[r2SCAN+rVV10 with HSE06 band edges] cadmium zinc selenide (CdZnSe₂) (P3m1, No. 156), vacant zinc site, growth conditions giving the lowest defect formation energy: ΔH_f (E_F = E_VBM + E_g/2) = 1.19 eV